First-principles data

formula & symmetry & case & observed & method & remark & E$_{surf}$ [J/m²] \\
\hline
TlMo$_3$Te$_3$ & P6$_3$/m & (11$\bar{2}$0) surface plane & - & DFT (PBEsol) & - & 0.17 \\
Ag$_6$SiF$_{12}$ & R$\bar{3}$ & (11$\bar{2}$0) surface plane, AgF termination above Ag & - & r2SCAN meta-GGA & - & 0.29 \\
ordered Ba$_{0.75}$Sr$_{0.25}$O & Pm$\bar{3}$m & (310) surface plane & - & r2SCAN meta-GGA & - & 0.56 \\
Nd$_2$O$_2$(SO$_4$) & C2/c & (310) surface plane & - & r2SCAN+rVV10 & - & 0.94 \\
Rb$_4$OI$_2$ & I4/mmm & (001) surface plane & - & r2SCAN meta-GGA & - & 0.07 \\
Cu$_7$HfTa$_7$TcN$_{16}$ & C2/m & (010) surface plane & - & r2SCAN meta-GGA & - & 1.27 \\
ScNi$_2$Pd$_4$ & P2$_1$/m & (001) surface plane & - & r2SCAN meta-GGA & - & 1.50 \\
Nb$_2$Co$_3$Al & P6$_3$/mmc & (10$\bar{1}$0) surface plane, thickness t = 12.6 Å & - & DFT (PBEsol) & - & 3.04 \\
Al & P4$_1$32 & (001) surface plane, thickness t = 6.9 Å & Al (Fm-3m): mean surface energy 1.14 J/m² (at 23-32% of melting temperature, possibly oxidized surface, void annealing) & mBEEF & doubtful: it includes the strain energy of another functional's geometry & 0.92 \\
MoCu$_5$ & P4/mmm & (110) surface plane, thickness t = 9.0 Å & - & HSE12s & doubtful: it includes the strain energy of another functional's geometry & 1.66 \\
Co$_3$Zn$_2$Ge$_2$ & R$\bar{3}$m & (01$\bar{1}$2) surface plane & - & r2SCAN meta-GGA & - & 1.40 \\
MgIn$_8$ & I4/mmm & (301) surface plane, MgIn$_8$ termination above MgIn$_8$ & - & r2SCAN meta-GGA & - & 0.37 \\
Li$_4$Ca$_7$LaNi$_4$N$_8$ & P$\bar{4}$ & (201) surface plane & - & r2SCAN meta-GGA & - & 1.01 \\
Ti$_4$MnInGa$_2$ & P4/mmm & (210) surface plane & - & r2SCAN meta-GGA & - & 1.72 \\
MgScPt & P$\bar{6}$2m & (10$\bar{1}$0) surface plane, thickness t = 12.3 Å & - & HSE03 & doubtful: it includes the strain energy of another functional's geometry & 1.28 \\
Rb$_2$HgGeSe$_4$ & I$\bar{4}$ & (100) surface plane, thickness t = 11.6 Å & - & PET-OMat-S (machine-learned potential) & - & 0.12 \\
Bi$_4$WO$_8$Te & Pnc2 & (311) surface plane & - & r2SCAN meta-GGA & - & 0.54 \\
Sc$_4$RuPd$_3$ & P4/mmm & (110) surface plane, thickness t = 4.5 Å & - & HSE06 hybrid DFT & doubtful: it includes the strain energy of another functional's geometry & 1.47 \\
ordered InAs$_{0.2}$P$_{0.8}$ & I$\bar{4}$ & (110) surface plane & - & r2SCAN+rVV10 & - & 1.00 \\
KTlCdSnTe$_4$ & I222 & (010) surface plane, thickness t = 12.6 Å & - & HSE06 hybrid DFT & - & 0.13 \\
AuAg$_4$In & P3m1 & (11$\bar{2}$0) surface plane, thickness t = 7.4 Å & - & HSEsol & doubtful: it includes the strain energy of another functional's geometry & 0.86 \\
InHf$_2$TaO$_8$ & I$\bar{4}$2m & (114) surface plane & - & r2SCAN meta-GGA & - & 1.23 \\
LaIr$_2$Ge$_2$ & P4/nmm & (113) surface plane & - & r2SCAN meta-GGA & - & 1.47 \\
Fe2Ni & Cmcm & (021) surface & - & r2SCAN meta-GGA & - & 2.60 \\
Zr4PtGa & P4/mcc & (211) surface & - & r2SCAN meta-GGA & - & 1.76 \\
Ti6In2N & P-3m1 & (0001) surface, ending in 2 Ti over TiIn & - & r2SCAN meta-GGA & - & 1.81 \\
BiMg$_2$O$_2$(PO$_4$) & Cmcm & (221) surface plane & - & r2SCAN meta-GGA & - & 0.87 \\
In$_3$Ga$_2$PAs$_4$ & Cm & (010) surface plane, thickness t = 4.2 Å & - & optPBE-vdW & doubtful: it includes the strain energy of another functional's geometry & 0.51 \\
OsSi$_2$P$_4$ & P1 & (1$\bar{1}$0) surface plane & - & r2SCAN meta-GGA & may be polar & 1.34 \\
HfMn$_6$Ge$_6$ & P6/mmm & (20$\bar{2}$1) surface plane & - & RPBE & - & 1.44 \\
V3Cr2Ru & P4/mmm & (110) surface, 4.1 Å film & - & HSE06 hybrid DFT & doubtful: it includes the strain energy of another functional's geometry & 3.40 \\
Ni$_7$PdSi$_8$ & P$\bar{1}$ & (110) surface plane, NM calculation & - & r2SCAN meta-GGA & - & 1.85 \\